First-principles data

According to r2SCAN+SOC, Bi2Sr2O2Te3 (C2/m) (remark: The undoped crystal's own electrons and holes change the coefficient by 10 μV/K or more up to 10¹⁹ per cm³ at 900 K, and the second set's often at heavier doping and lower temperature too. Those values hang on the gap, and on giving electrons and holes the same relaxation time. r2SCAN usually makes a gap too narrow. HSE06 gives these bands a gap of 0.84 eV) has an undoped Seebeck coefficient α at 600 K (scattering rate ∝ DOS) of 545 uV/K and an undoped Seebeck coefficient α at 900 K (scattering rate ∝ DOS) of 373 uV/K.
At the HSE06+SOC level, In2AgSbTe2 (I-4m2) shows an undoped Seebeck coefficient α at room temperature (scattering rate ∝ DOS) of -468 uV/K, an undoped Seebeck coefficient α at 600 K (scattering rate ∝ DOS) of -228 uV/K and an undoped Seebeck coefficient α at 900 K (scattering rate ∝ DOS) of -154 uV/K.
According to HSE06+SOC, SnBa3P3 (P2_1/c) has an undoped Seebeck coefficient α at 900 K (scattering rate ∝ DOS) of 485 uV/K.
According to r2SCAN+SOC, ordered PtSe0.5S0.5 (P-4m2) (remark: The undoped crystal's own electrons and holes change the coefficient by 10 μV/K or more up to 10¹⁹ per cm³ at 600 K and up to 10²⁰ at 900 K, and the second set's often at heavier doping and lower temperature too. Those values hang on the gap, and on giving electrons and holes the same relaxation time. r2SCAN usually makes a gap too narrow. HSE06 gives these bands a gap of 1.38 eV) has an undoped Seebeck coefficient α at room temperature (scattering rate ∝ DOS) of -41 uV/K, an undoped Seebeck coefficient α at 600 K (scattering rate ∝ DOS) of -252 uV/K and an undoped Seebeck coefficient α at 900 K (scattering rate ∝ DOS) of -244 uV/K.